Computed values

Task: estimate the DFT (r2SCAN) result for BaAlH4I (C2/m).
Answer: conventional cell volume 567.0 Å³ and number of atoms in the cell 28

Q: What does vdW-DF3-opt2 give for hexagonal SrCl<sub>2</sub> (strontium chloride) (P6<sub>3</sub>/mmc, hexagonal)?
A: The conventional cell volume (6 atoms) is 145.4 Å³.

Task: estimate the DFT (PBE) result for monoclinic Y<sub>2</sub>ScBN<sub>4</sub> (Cm, monoclinic).
Answer: conventional cell volume 277.6 Å³ and number of formula units Z 2

Task: estimate the DFT (PBEsol) result for tetragonal CeBiTe (P4/nmm, tetragonal).
Answer: conventional cell volume (Z = 2) 178.1 Å³

Q: What does GAM give for Sr4NiPtCu2P4 (Imm2)?
A: The conventional cell volume (24 atoms) is 509.1 Å³ and the volume per atom is 21.21 Å³.

Task: estimate the DFT (r2SCAN) result for hexagonal BaMg<sub>3</sub>Te<sub>4</sub> (P6<sub>3</sub>/mmc, hexagonal).
Answer: conventional cell volume (Z = 2) 480.9 Å³

Task: estimate the DFT-LDA result for rhombohedral SrY<sub>2</sub>Al<sub>9</sub> (R-3m, rhombohedral).
Answer: conventional cell volume (hexagonal axes, 36 atoms) 700.6 Å³

Task: estimate the PET-OMat-S (machine-learned potential) result for rhombohedral MnSiO<sub>3</sub> (manganese metasilicate) (R-3, rhombohedral).
Answer: conventional cell volume (hexagonal axes, 30 atoms) 296.4 Å³

Q: What does r2SCAN+D3(BJ)-ATM give for cubic HgRh<sub>2</sub>O<sub>4</sub> (Fd-3m, cubic)?
A: The conventional cell volume is 693.1 Å³ and the number of formula units Z is 8.

Task: estimate the rSCAN result for Pt2Au (Immm).
Answer: conventional cell volume 96.13 Å³ and number of atoms in the cell 6

Task: estimate the DFT (PBEsol) result for Y3Zn2Ga (P4/mmm).
Answer: conventional cell volume 131.3 Å³, number of atoms in the cell 6 and volume per atom 21.88 Å³

Task: estimate the DFT (PBEsol) result for orthorhombic MgCdInBi (Pmmm, orthorhombic).
Answer: conventional cell volume (4 atoms) 99.07 Å³